tetragonal ScRu₂P₂ (space group No. 139)
functional: TM
unit-cell volume: 145.5 Å³
number of atoms in the cell: 10

triclinic Mg₈Hg₃ReS₁₂ (space group No. 1)
functional: DFT (r2SCAN)
unit-cell volume: 562.3 Å³
number of formula units Z: 1

Ga4P3Sb (space group P-43m)
functional: PBEsol+D3
cell volume: 176.6 Å³
number of formula units Z: 1
volume per atom: 22.08 Å³

ZnCdO2 (space group P4/mmm)
functional: MACE-MPA-0 (machine-learned potential)
conventional cell volume: 48.23 Å³
number of formula units Z: 1

monoclinic GeTc₂O₆ (space group No. 12)
functional: hybrid DFT (HSE06)
unit cell volume: 178.2 Å³
number of atoms in the cell: 18
volume per atom: 9.900 Å³

tetragonal sodium monouranate (Na₂UO₄) (space group No. 139)
functional: hybrid DFT (HSE06)
volume of the conventional unit cell: 217.7 Å³
number of formula units Z: 2

trigonal SnSi₅ (space group No. 156)
functional: GFN1-xTB (tight binding)
unit-cell volume: 140.4 Å³
number of formula units Z: 1

Rb2LaYTe4 (space group P2/m)
functional: r²SCAN+rVV10
unit cell volume (8 atoms): 309.2 Å³

Bi3O3ClF2 (space group Aem2)
functional: DFT-PBE
volume of the unit cell (Z = 4): 626.4 Å³
volume per atom: 17.40 Å³

Au2AgAl (space group P4/mmm)
functional: r²SCAN+D3(BJ)
volume of the conventional unit cell: 65.42 Å³
number of atoms in the cell: 4
volume per atom: 16.35 Å³

stannite copper manganese tin sulfide
functional: MS2
conventional cell volume (Z = 2): 325.8 Å³

Ge3C (space group P-4m2)
functional: vdW-DF-cx
unit cell volume: 67.79 Å³
number of formula units Z: 1

rhombohedral ordered In₀.₇₅Al₀.₂₅P (space group No. 160)
functional: GFN1-xTB (tight binding)
unit cell volume (hexagonal axes): 602.6 Å³
number of atoms in the cell: 24

hexagonal WPt₃ (space group No. 194)
functional: DFT-PBEsol
volume of the unit cell (Z = 2): 120.6 Å³
volume per atom: 15.07 Å³

Nb (space group Im-3m)
functional: DFT (r2SCAN)
conventional cell volume: 36.61 Å³
number of atoms in the cell: 2

Cr3MoO12 (space group Cmmm)
functional: DFT (LDA)
unit cell volume: 377.5 Å³
number of atoms in the cell: 32
volume per atom: 11.80 Å³